r2SCAN+rVV10 predicts that amorphous Ge30Te40Se30 (remark: a learned potential made the glass) has an average Born effective charge of Ge of 2.31 e, an average Born effective charge of Se of -1.59 e and an average Born effective charge of Te of -0.53 e.
r2SCAN+rVV10 predicts that Hf0.59Ti0.31Si0.1O2 glass (remark: a learned potential made the glass) has an average Born effective charge of Hf of 5.11 e, an average Born effective charge of O of -2.43 e, an average Born effective charge of Si of 3.71 e and an average Born effective charge of Ti of 4.78 e.
r2SCAN+rVV10 gives Ti0.61Ta0.33Nb0.06O2.195 glass (remark: a learned potential made the glass) an average Born effective charge of Nb of 6.30 e, an average Born effective charge of O of -2.61 e, an average Born effective charge of Ta of 6.48 e and an average Born effective charge of Ti of 5.28 e.
r2SCAN+rVV10 gives amorphous Si54Mg46 oxynitride with 38% N (remark: a learned potential made the glass) an average Born effective charge of Mg of 2.05 e, an average Born effective charge of N of -2.21 e, an average Born effective charge of O of -1.88 e and an average Born effective charge of Si of 3.06 e.
r2SCAN+rVV10 gives Ge0.39Se0.61 glass (remark: a learned potential made the glass) an average Born effective charge of Ge of 2.36 e and an average Born effective charge of Se of -1.51 e.
r2SCAN+rVV10 predicts that B0.66Ba0.17Si0.17O1.5 glass (remark: a learned potential made the glass) has an average Born effective charge of B of 2.21 e, an average Born effective charge of Ba of 2.63 e, an average Born effective charge of O of -1.63 e and an average Born effective charge of Si of 3.23 e.
r2SCAN+rVV10 predicts that amorphous Si55Ca20Zr17B8 oxide (remark: a learned potential made the glass) has an average Born effective charge of B of 2.22 e, an average Born effective charge of Ca of 2.40 e, an average Born effective charge of O of -1.83 e, an average Born effective charge of Si of 3.27 e and an average Born effective charge of Zr of 4.53 e.